Q: What does r2SCAN+rVV10 give for P4S10 in R3c?
A: The density ρ is 1.94 g/cm³, the E_compound − E_competing phases is 17 meV atom⁻¹ and the cohesive energy is 3.40 eV/atom.
Experimentally, P4S10 (P-1) has a density of 2.09 g/cm³ (290 K, triclinic).

Task: estimate the TM result for ThCu₂Sb₂ in P-3m1, no. 164.
Answer: average volume per atom 23 Å3/atom

Q: What does PET-OMat-S (machine-learned potential) give for CdSnS₂ in R-3m, no. 166?
A: The lowest ω_opt(Γ) (< 0 if imaginary) is 31.99 cm⁻¹.

Task: estimate the r2SCAN result for Ba₂IrPdZn₆ in Fm-3m, no. 225.
Answer: real part of the dielectric function at 633 nm 8.4 and imaginary permittivity ε″ at 633 nm 9.9

Task: estimate the r2SCAN+U result for Li₂AgCuF₆ in P2₁/c, no. 14.
Answer: nearest-neighbour Cu–F distance 1.91 angstrom, nearest-neighbour Li–F distance 1.91 angstrom and nearest-neighbour Ag–F distance 2.09 angstrom

Q: What does HSE06 give for MnGa₂S₂Se₂ in P1, no. 1?
A: The average volume per atom is 24 Å3/atom.

Task: estimate the HSE06 result for OsSbAs in Pmn2₁, no. 31.
Answer: calculated band gap Eg 1.1 eV

Q: What does optB88-vdW give for SrHfO₃ in Cmcm, no. 63 (+3% equibiaxial strain in (001))?
A: The average volume per atom is 14 Å3/atom.

Q: What does r2SCAN+U give for CsRb₂NpBr₆ in P2₁/c, no. 14?
A: The average Bader volume of Cs is 40.0 Å3, the average Bader volume of Rb is 30.7 Å3, the average Bader volume of Np is 22.2 Å3 and the average Bader volume of Br is 46.1 Å3.

Task: estimate the r2SCAN result for P on Si's site next to interstitial C in 4H-SiC in P63mc.
Answer: pair binding energy for P_Si[+] + Cᵢ[2+] → (P_Si-Cᵢ)[3+] (positive if bound) -1.15 eV, pair binding energy for P_Si[+] + Cᵢ[+] → (P_Si-Cᵢ)[2+] (positive if bound) -0.37 eV, pair binding energy for P_Si[+] + Cᵢ[0] → (P_Si-Cᵢ)[+] (positive if bound) 0.42 eV, pair binding energy for P_Si[+] + Cᵢ[−] → (P_Si-Cᵢ)[0] (positive if bound) 1.33 eV and pair binding energy for P_Si[+] + Cᵢ[2−] → (P_Si-Cᵢ)[−] (positive if bound) 2.04 eV

Q: What does r2SCAN give for La₃Ir₂Zn in Pnma, no. 62?
A: The E_f is -0.7 eV/atom.

Task: estimate the r2SCAN+U result for CrV₂O₇ in Pa-3, no. 205.
Answer: Vzz(Cr) 7.66 ×10²¹ V/m², asymmetry parameter of the electric field gradient at Cr 0.00, magnitude of e²qQ/h at the Cr site 27.8 MHz, Cr NQR frequency ν_NQR (highest line) 13.9 MHz, Vzz(V) 2.20 ×10²¹ V/m² and asymmetry parameter of the electric field gradient at V 0.00

Q: What does r2SCAN+rVV10 give for non-crystalline ZnInSiOx (Zn:In:Si = 56:24:20) (remark: a learned potential made the glass; this method failed its lab check; its conductivities tend to be low)?
A: The kAF (T = 600 K) is 0.766 W/m-K.

Q: What does r2SCAN give for MgZn₃O₄ in Cm, no. 8?
A: The isotropic average of the static dielectric tensor is 8.0, the mean energy ⟨ħω⟩ of the polar phonon modes is 73 meV and the mean energy of the phonon modes ⟨Eph⟩ is 43 meV.

Task: estimate the HSE06 with spin–orbit coupling result for the Ga₀.₅In₀.₅P/In₀.₀₆₂₅Al₀.₆₂₅Ga₀.₃₁₂₅As interface on a (001) GaAs substrate.
Answer: conduction band lineup (In0.0625Al0.625Ga0.3125As measured from Ga0.5In0.5P) 0.143 eV, valence band lineup (Ga0.5In0.5P measured from In0.0625Al0.625Ga0.3125As) -0.181 eV, calculated bandgap of Ga0.5In0.5P 1.94 eV and calculated bandgap of In₀.₀₆₂₅Al₀.₆₂₅Ga₀.₃₁₂₅As 1.90 eV

Task: estimate the r2SCAN shifted to the HSE06 gap result for Tl₂AgNp₃O₁₂ in R-3m, no. 166.
Answer: calculated optical absorption onset relative to Eg 0.60 eV, E_onset (direct absorption, α = 10/μm) 3.06 eV, direct optical absorption coefficient α at λ = 589 nm 0.00 per μm and η_max of an ideal 0.5 μm thick solar cell (direct transitions only) 8.8 %